First-principles data

| Crystal | Space group | experimental value | Functional | Remark | Result |
|---|---|---|---|---|---|
| C$_{5}$H$_{8}$O$_{7}$P$_{2}$S$_{2}$ | C2/c, monoclinic | - | r2SCAN+rVV10 | - | E$_{hull}$ 113 meV atom⁻¹; E$_{coh}$ 4.66 eV per atom; ρ 2.04 g cm⁻³ |
| HgSiAsH | P3m1 | - | r2SCAN+rVV10 | - | E$_{hull}$ 83 meV atom⁻¹; E$_{coh}$ 2.71 eV per atom; ρ 5.64 g cm⁻³; formation energy with SOC 0.045 eV per atom |
| K$_{3}$TlSc$_{2}$O$_{6}$ | C2/m, monoclinic | - | r2SCAN | - | E$_{hull}$ 30 meV atom⁻¹; E$_{coh}$ 4.86 eV per atom; ρ 4.90 g cm⁻³; formation energy with SOC -2.374 eV per atom |
| K$_{3}$Sc$_{2}$MoO$_{6}$ | C2/m, monoclinic | - | r2SCAN+U | - | E$_{hull}$ 2 meV atom⁻¹; ρ 4.04 g cm⁻³ |
| CaV$_{4}$O$_{6}$ | P2$_{1}$/m, monoclinic | - | r2SCAN+U | - | E$_{hull}$ 17 meV atom⁻¹; ρ 4.90 g cm⁻³ |
| UO$_{2}$Br$_{2}$ | Pnma, orthorhombic | UO2Br2 (phase not stated): formation enthalpy -1137.4 kJ/mol, or -2.3577 eV/atom (298.15 K, solution calorimetry) | r2SCAN | - | E$_{hull}$ 0.0 meV atom⁻¹; E$_{coh}$ 5.14 eV per atom; ρ 6.05 g cm⁻³; formation energy with SOC -2.398 eV per atom |
| C$_{17}$H$_{16}$Br$_{2}$N$_{2}$ | P-1, triclinic | - | r2SCAN+rVV10 | - | E$_{hull}$ 248 meV atom⁻¹; E$_{coh}$ 4.91 eV per atom; ρ 1.85 g cm⁻³ |
| TlVSbCl$_{6}$ | P312, trigonal | - | r2SCAN+U+rVV10 | - | E$_{hull}$ 54 meV atom⁻¹; ρ 3.70 g cm⁻³; formation energy with SOC -1.182 eV per atom |
| Sr$_{2}$As | Pnnm, orthorhombic | - | r2SCAN+rVV10 | - | E$_{hull}$ 102 meV atom⁻¹; E$_{coh}$ 3.36 eV per atom; ρ 3.40 g cm⁻³ |
| K$_{2}$AgMoBr$_{6}$ | R-3m, rhombohedral | - | r2SCAN+U+rVV10 | - | E$_{hull}$ 30 meV atom⁻¹; ρ 4.06 g cm⁻³ |
| ZnGa$_{2}$Se$_{3}$S | P1, triclinic | - | r2SCAN | - | E$_{hull}$ 4 meV atom⁻¹; E$_{coh}$ 3.32 eV per atom; ρ 4.81 g cm⁻³ |
| Mg$_{4}$Mn$_{9}$O$_{13}$ | R3m, rhombohedral | - | r2SCAN+U | - | E$_{hull}$ 14 meV atom⁻¹; ρ 4.88 g cm⁻³ |
| Ba$_{3}$Al$_{2}$PuO$_{8}$ | P-3m1, trigonal | - | r2SCAN+U | - | E$_{hull}$ 58 meV atom⁻¹; ρ 6.19 g cm⁻³ |
| KAgB$_{2}$Cl$_{8}$ | R-3, rhombohedral | - | r2SCAN | - | E$_{hull}$ 17 meV atom⁻¹; E$_{coh}$ 3.44 eV per atom; ρ 2.69 g cm⁻³ |
| Cs$_{3}$B$_{3}$Se$_{10}$ | P-1, triclinic | - | r2SCAN+rVV10 | - | E$_{hull}$ 0.0 meV atom⁻¹; E$_{coh}$ 3.68 eV per atom; ρ 4.45 g cm⁻³ |
| BaAc$_{2}$I$_{8}$ | C2/m, monoclinic | - | r2SCAN+rVV10 | - | E$_{hull}$ 62 meV atom⁻¹; E$_{coh}$ 3.81 eV per atom; ρ 5.49 g cm⁻³; formation energy with SOC -1.831 eV per atom |
| KGdZnSe3 | Cmcm | - | r2SCAN+rVV10 | - | E$_{hull}$ 19 meV atom⁻¹; E$_{coh}$ 4.11 eV per atom; ρ 5.09 g cm⁻³ |
| SrCa$_{3}$O$_{4}$ | Pm-3m, cubic | - | r2SCAN | - | E$_{hull}$ 45 meV atom⁻¹; E$_{coh}$ 5.54 eV per atom; ρ 3.83 g cm⁻³ |
| PbCoPaO$_{5}$ | C2/c, monoclinic | - | r2SCAN+U | - | E$_{hull}$ 145 meV atom⁻¹; ρ 7.56 g cm⁻³; formation energy with SOC -2.312 eV per atom |
| Mg$_{4}$Mo$_{2}$O$_{9}$ | C2/c, monoclinic | - | r2SCAN+U | - | E$_{hull}$ 41 meV atom⁻¹; ρ 4.51 g cm⁻³ |
| Tl$_{2}$YNpO$_{6}$ | Fm-3m, cubic | - | r2SCAN | - | E$_{hull}$ 86 meV atom⁻¹; E$_{coh}$ 5.40 eV per atom; ρ 8.69 g cm⁻³; formation energy with SOC -2.436 eV per atom |
| Ba$_{2}$BeN$_{2}$ | I4/mmm, tetragonal | - | r2SCAN | - | E$_{hull}$ 30 meV atom⁻¹; E$_{coh}$ 4.35 eV per atom; ρ 5.06 g cm⁻³ |
| C$_{11}$H$_{11}$NO$_{3}$S$_{2}$ | P-1, triclinic | - | r2SCAN+rVV10 | - | E$_{hull}$ 328 meV atom⁻¹; E$_{coh}$ 4.75 eV per atom; ρ 1.58 g cm⁻³ |
| Fr4MnSb2Cl12 | R-3m | - | r2SCAN+U+rVV10 | - | E$_{hull}$ 0.0 meV atom⁻¹; ρ 4.49 g cm⁻³; formation energy with SOC -1.708 eV per atom |
| Ba2LuNbO6 | Fm-3m | - | r2SCAN | - | E$_{hull}$ 0.0 meV atom⁻¹; E$_{coh}$ 6.60 eV per atom; ρ 7.19 g cm⁻³ |
| SrInF$_{5}$ | C2/c, monoclinic | - | r2SCAN | - | E$_{hull}$ 47 meV atom⁻¹; E$_{coh}$ 4.63 eV per atom; ρ 3.96 g cm⁻³ |
| TbPS$_{4}$ | I4$_{1}$/acd, tetragonal | - | r2SCAN | 4f levels left out | E$_{hull}$ 0.0 meV atom⁻¹; ρ 3.83 g cm⁻³ |
| Cs$_{2}$Mo$_{2}$O$_{5}$(HAsO$_{4}$)$_{2}$·H$_{2}$O | P-1, triclinic | - | r2SCAN | - | E$_{hull}$ 0.0 meV atom⁻¹; E$_{coh}$ 4.50 eV per atom; ρ 3.85 g cm⁻³ |
| MoO$_{3}$ | P-1, triclinic | MoO3 (Pnma): density 4.69 g/cm³ (298 K); MoO3 (orthorhombic, Pnma): cohesive energy 2136 kJ/mol (atomization energy at 0 K) | r2SCAN | - | E$_{hull}$ 0.0 meV atom⁻¹; E$_{coh}$ 5.61 eV per atom; ρ 4.47 g cm⁻³ |
| Ca$_{3}$PBr$_{3}$ | I4$_{1}$32, cubic | - | r2SCAN+rVV10 | - | E$_{hull}$ 0.0 meV atom⁻¹; E$_{coh}$ 4.14 eV per atom; ρ 3.24 g cm⁻³ |
| Na2CoHfF8 | Cmmm | - | r2SCAN+U | - | E$_{hull}$ 73 meV atom⁻¹; ρ 4.36 g cm⁻³; formation energy with SOC -3.274 eV per atom |
| Cs$_{2}$CeS$_{2}$Br$_{2}$ | I4/mmm, tetragonal | - | r2SCAN+rVV10 | - | E$_{hull}$ 90 meV atom⁻¹; E$_{coh}$ 4.12 eV per atom; ρ 4.09 g cm⁻³ |